{"formula": "Zr4N2O5", "sg": "I4cm", "xc": "r²SCAN", "hole mass (harmonic mean over directions) [m_e]": 1.696}
{"formula": "Be2Cd3SSe4", "sg": "I-4m2", "case": "-3% biaxial strain in the (001) plane", "xc": "OFR2", "remark": "doubtful", "hole mass (harmonic mean over directions) [m_e]": 0.303}